{"formula": "BaF7Mo", "sg": "P21/m, monoclinic", "xc": "r²SCAN+U", "net moment [μB/formula unit]": 1.00}